Calculated properties

| Compound | Space group | Theory | Hyperbolic bandwidth [eV] | avg. Im ε_inter for λ from 800 to 2500 nm |
|---|---|---|---|---|
| BaRhSn₅ | No. 123 | DFT-r2SCAN | 0.00 | 52 |
| La₂Mg₄RuPt | No. 38 | DFT-r2SCAN | 0.00 | 34 |
| GdAg₂Zn₃ | No. 191 | DFT-r2SCAN | 0.00 | 39 |
| La₂Zn₂Al₃ | No. 12 | DFT-r2SCAN | 0.00 | 35 |
| Mg2NiPt | I4/mmm | DFT-r2SCAN | 0.00 | 31 |
| La₆P₃TeS₂ | No. 12 | r²SCAN+rVV10 | 0.00 | 3.1 |
| Ca₂Ag₄In₃ | No. 64 | DFT-r2SCAN | 0.00 | 48 |
| La8RuCu2 | C2/m | DFT-r2SCAN | 0.00 | 54 |
| Ca₂CuAu | No. 38 | DFT-r2SCAN | 0.00 | 26 |
| Sr₅CaZn₆ | No. 65 | DFT-r2SCAN | 0.00 | 26 |
| BaSr2In | Immm | DFT-r2SCAN | 0.00 | 23 |
| ordered Mg₀.₅Zn₁.₅Au | No. 71 | DFT-r2SCAN | 0.00 | 44 |
| Y4ZrCu5 | P4/mmm | DFT-r2SCAN | 0.00 | 35 |
| Mg2B | R-3m | DFT-r2SCAN | 0.40 | 49 |
| Nb₄VW₅ | No. 123 | DFT-r2SCAN | 0.00 | 28 |
| Y₂ScZrO | No. 123 | DFT-r2SCAN | 0.00 | 37 |
| Y2Ge3 | P4/mbm | DFT-r2SCAN | 0.00 | 40 |
| Ta6ReTc | I4/mmm | DFT-r2SCAN | 0.00 | 20 |
| NiAsO₂ | No. 166 | r²SCAN+U | 0.02 | 14 |
| ZrNbPd | No. 129 | DFT-r2SCAN | 0.00 | 44 |
| Mg₆Pd₂Au | No. 164 | DFT-r2SCAN | 0.00 | 30 |
| Sr₂PtZn₃ | No. 69 | DFT-r2SCAN | 0.00 | 27 |
| CaAl₂Si₂ | No. 194 | DFT-r2SCAN | 0.00 | 3.1 |
| La2CuAu3Al4 | P-4m2 | DFT-r2SCAN | 0.00 | 31 |